First-principles data

At the hybrid DFT (HSE06) level, PbNb5Se8 in C2/m shows a magnitude of the largest Nb magnetic moment within atomic spheres of 0.13 μB.